Calculated properties

Heusler Ni2MnSb (space group Fm-3m) | r2SCAN meta-GGA | CIE L*: 71 | color coordinate a*: -3 | CIELAB b* (+ yellow, − blue): -5 | chroma (C*ab): 6
CsCd(NO2)3 (space group R3, rhombohedral), free holes | r2SCAN+SOC | absolute Seebeck coefficient S(T = 300 K) at doping level N = 1e+18 cm⁻³: 717 μV K⁻¹ | absolute Seebeck coefficient S(T = 300 K) at doping level N = 1e+19 cm⁻³: 518 μV K⁻¹ | absolute Seebeck coefficient S(T = 300 K) at doping level N = 1e+20 cm⁻³: 320 μV K⁻¹ | absolute Seebeck coefficient S(T = 300 K) at doping level N = 1e+21 cm⁻³: 124 μV K⁻¹
SnMo2S5Se (space group Cm), -3% biaxial strain in the (001) plane, other dimensions held | rVV10 (remark: doubtful) | energy relative to the unstrained structure: 14.96 meV atom⁻¹
Cs3RbBr4 (space group Im-3m, cubic) | DFT (PBEsol) | density: 4.464 g/cc | mean nearest-neighbor separation: 3.648 Å | a-axis length: 8.425 Å | mean distance between the bromine site and the 8 closest atoms: 3.648 Å
Hf2NbMo3 (space group R-3m) | DFT-LDA | cell volume per atom: 17.5 A^3/atom
C15 NdMg2(110)/pyrochlore La2Zr2O7(110) stack | r2SCAN+rVV10 (remark: this method failed a lab check: work of separation) | work of separation (WoS): 1.01 J/m²
Zr2PbC (space group P63/mmc, hexagonal) | BEEF-vdW | N(E) within ~0.2 eV of EF: 0.447 states/eV per atom
Mg3WN4 (space group Pmn21, orthorhombic), W antisite on the Mg site (W_Mg), site 4b at 0.25 0.33 0.5 | r2SCAN with HSE06 band edges | E(+1/0) - E_VBM: 3.24 eV | donor ionization energy (+1/0): 1.59 eV | acceptor ionization energy (0/-1): 4.13 eV | E_CBM - E(0/-1): 0.70 eV | E(-1/-2) - E_VBM: 4.22 eV | E_CBM - E(-1/-2): 0.60 eV
Ni5GaB2 (space group Immm, orthorhombic) | r2SCAN meta-GGA | mean Bader basin volume V_Bader of Ni: 10.6 Å3 | mean Bader basin volume V_Bader of Ga: 12.6 Å3 | mean Bader basin volume V_Bader of B: 7.2 Å3
SrBiAuSe3 (space group P21/m, monoclinic) | r2SCAN+rVV10 | CIE L*: 66 | color coordinate a*: 0.00 | CIELAB b* (+ yellow, − blue): -5 | chroma (C*ab): 5
SrPtGaAl2 (space group I4mm, tetragonal) | r2SCAN meta-GGA | ρλ figure of merit along the worst transport axis: 15.6 ×10⁻¹⁶ Ω m²
TiCuSiP (space group P4/nmm) | r2SCAN meta-GGA | G: 91.7 GPa | elastic modulus (E): 227 GPa | Poisson's coefficient ν: 0.24 | density: 5.20 g/cc | bulk modulus (K): 142 GPa | universal anisotropy index A^U: 0.19
Fe2(O2)F5 (space group Imma) | r2SCAN+U shifted to the HSE06 gap | optical absorption edge at 10 μm⁻¹ (direct transitions only): 0.86 eV | ideal solar conversion efficiency of a 0.5 micron thick PV cell without phonon-assisted absorption: 25.4 %
Zr4InAsN2 (space group P-6m2, hexagonal) | r2SCAN meta-GGA | bulk modulus: 153 GPa
CaPbAc2O6 (space group P21/c, monoclinic) | r2SCAN meta-GGA | occupation n_6s per Pb atom: 0.8 | VBM-referenced center of mass of the occupied Pb 6s partial DOS: -6.51 eV | occupation n_6p per Pb atom: 0.9 | VBM-referenced center of mass of the occupied Pb 6p partial DOS: -2.96 eV | occupation n_6d per Ac atom: 1.1 | VBM-referenced center of mass of the occupied Ac 6d partial DOS: -1.91 eV
SiC(111)B [F-43m]/trigonal HfS2(0001) heterojunction | r2SCAN+rVV10 with HSE06 band edges | VBM of SiC relative to HfS2: 0.61 eV | CBM of SiC relative to HfS2: 0.99 eV